First-principles data

r2SCAN+U run on pyrophanite (MnTiO3) (R-3) finished: net magnetization = 0.0 Bohr magnetons per atom
HSE06+D3 run on CuIn₃S₅ (C222) finished: net magnetization = 0.0 Bohr magnetons per atom
r²SCAN run on Li₃CoN₂ (P-4m2) finished: net magnetization = 0.0 Bohr magnetons per atom
r2SCAN+rVV10 run on BiCd₃I₃ (R3m) finished: net magnetization = 0.0 Bohr magnetons per atom
PBE run on PuGa₂Al₂ (I4/mmm) finished: net magnetization = 0.0 Bohr magnetons per atom
r²SCAN run on GaZrSbO6 (P312) finished: net magnetization = 0.0 Bohr magnetons per atom
r²SCAN run on ZrPtC (F-43m) finished: net magnetization = 0.0 Bohr magnetons per atom
r2SCAN+rVV10 run on LiBrCl₂ (C2/m) finished: net magnetization = 0.0 Bohr magnetons per atom
r2SCAN+rVV10 run on TiVSe₂I₂ (Imm2) finished: net magnetization = 0.5 Bohr magnetons per atom
r²SCAN run on K₃Ga₈Sn (I-4m2) finished: net magnetization = 0.0 Bohr magnetons per atom
r²SCAN run on Ca2Pt2Cd (Immm) finished: net magnetization = 0.0 Bohr magnetons per atom
r2SCAN+U run on Be₂CrF₇ (Imma) (remark: the magnetic order is undecided) finished: net magnetization = 0.3 Bohr magnetons per atom
r²SCAN run on CsPb₄LaF₁₂ (C2/m) finished: net magnetization = 0.0 Bohr magnetons per atom
r2SCAN+rVV10 run on K4Ca2Sb2Te (I4/mmm) finished: net magnetization = 0.0 Bohr magnetons per atom
r²SCAN run on ordered Sr₀.₅Ca₀.₅RhSi₂ (Amm2) finished: net magnetization = 0.0 Bohr magnetons per atom
PBEsol run on BeCrO₄ (I-4) finished: net magnetization = 0.0 Bohr magnetons per atom